Simulation summary

compound & method & V$_{RPA}$ [Å^3/atom] \\
\hline
Heusler AlCu$_2$Hf & the RPA on the volume (on r2SCAN's orbitals) & 14.71 \\